Calculated properties

Crystal  Symmetry  Functional  Atomic volume [Å³ per atom]
orthorhombic V₃SiO  Cmcm, orthorhombic  HISS  11.0
monoclinic AgCu₂Al  Pm, monoclinic  EAM (force field)  14.7